DFT results

amorphous HfSiO (atomic ratio Hf:Si:O = 16.7:16.7:66.7), Re(Hf) / DFT-HSE06 (remark: this method missed its lab check; a learned potential made the glass) / SD of vertical charge transition level from E_VBM across defect sites (q: +3 → +2): 0.64 eV / SD of vertical charge transition level from E_VBM across defect sites (q: +2 → +1): 0.61 eV / SD of vertical charge transition level from E_VBM across defect sites (q: +1 → +2): 0.41 eV / SD of vertical charge transition level from E_VBM across defect sites (q: +1 → 0): 0.66 eV / SD of vertical charge transition level from E_VBM across defect sites (q: 0 → +1): 0.59 eV / SD of vertical charge transition level from E_VBM across defect sites (q: 0 → -1): 0.32 eV